Simulation summary

Crystal  Space group  Theory  Powder d_eff [pm/V]  Largest nonlinear optical coefficient d with fundamental and second harmonic polarised in the same direction [pm/V]  Miller coefficient [pm/V]
GaAlS3  Cc, #9  r2SCAN meta-GGA  5.36  8.37  0.087
Na4MgGe2Se6  C2, #5  r2SCAN meta-GGA  4.89  11.8  0.072
Ge3Te2Se  P3m1, #156  r2SCAN meta-GGA  1832  2709  0.053